DFT results

With r²SCAN, we obtain for stishovite (SiO2) (space group P42/mnm) a unit-cell volume of 46.78 Å³ and a number of formula units Z of 2. With r2SCAN+rVV10, we obtain for Ru2TaMg (space group No. 225) a unit-cell volume of 238.7 Å³ and a number of atoms in the cell of 16. Calculations on CuAuZr4 (space group No. 65) with r²SCAN yield a volume of the unit cell (12 atoms) of 244.1 Å³. Calculations on half-Heusler AlLiSi with GGA-PBEsol yield a unit cell volume (Z = 4) of 206.8 Å³.